Calculated properties

Within r2SCAN+rVV10, BaPd2GeSe4 (space group I-42m) is found to have an avg. Im ε_inter for λ from 800 to 2500 nm of 13.